We ran r2SCAN+U on Mn3(AsO4)2 [P21/c] and found that its highest lattice vibrational frequency is 884 cm⁻¹, its centroid of the phonon DOS is 369 cm⁻¹, its Debye temperature from the first moment of the phonon density of states is 708 K, its maximum phonon gap is 253 cm⁻¹, its zero-point energy is 68.7 meV atom⁻¹ and its specific heat cv at 298 K is 0.551 J/(g K).